First-principles data

Calculations on Li3AgCr2F12 in P-3 with PBE+U yield a unit cell volume (Z = 1) of 220.0 Å³.

With HSE, we obtain for K3RhClF5 in Cm a cell volume V (20 atoms) of 450.2 Å³.